Pb$_{3}$Sc$_{5}$ (P6$_{3}$/mcm) by r²SCAN+D4 -> net moment 0.43 μB/formula unit
Ni$_{3}$RbAs$_{2}$ (C2/m) by r2SCAN -> net moment 0.00 μB/formula unit
InBa$_{2}$SbTe$_{5}$ (Pnma) by r2SCAN -> net moment 0.00 μB/formula unit
TlZn2SbTe4 (P-3m1) by r²SCAN+rVV10 -> net moment 0.00 μB/formula unit
Cu2CdSnO4 (P-3m1) by PBEsol (remark: another spin order may be lower) -> net moment 0.60 μB/formula unit
CsPN2 (Cmce) by r2SCAN -> net moment 0.00 μB/formula unit
cubic Laves phase lanthanum dialuminide (Fd$\bar{3}$m) by r2SCAN -> net moment 0.00 μB/formula unit
BiCuF$_{4}$ (Cmmm) by RPBE (remark: doubtful: it relaxed to a cell whose proportions differ from the given one's by over 8%) -> net moment 0.05 μB/formula unit
AlSr$_{3}$O$_{4}$F (I4/mcm) by HSE06 -> net moment 0.00 μB/formula unit
Al$_{4}$Ag$_{4}$Sc$_{3}$ (Immm) by r2SCAN -> net moment 0.00 μB/formula unit
příbramite (CuSbSe2) (Pnma) by HSEsol -> net moment 0.00 μB/formula unit
Zr2Zn2Sn (P4/mbm) by r2SCAN -> net moment 0.00 μB/formula unit